With r²SCAN, we obtain for ordered Ni₃Sn₀.₂₅Ge₀.₇₅ (space group P4/mmm) a shear modulus G of 95.0 GPa, a tensile modulus of 247 GPa, a Poisson's ratio σ of 0.30, a calculated density of 9.47 g/cc, a bulk modulus (K) of 207 GPa and an elastic anisotropy index Aᵁ of 0.30.
Calculations on HgRu(SO4)2 (space group P-1) with r2SCAN shifted to the HSE06 gap yield a zero-frequency electronic refractive index of 2.31, an electronic part of the relative permittivity (εel) of 5.35, a static electronic birefringence of 0.705, a double refraction for 589 nm light of 0.838 and a photon energy at which the direct absorption coefficient reaches 1 μm⁻¹ of 1.49 eV.